Task: estimate the DFT-r2SCAN result for chalcopyrite CuBSe$_2$.
Answer: relative area of the {001} form in the equilibrium morphology 0.0 %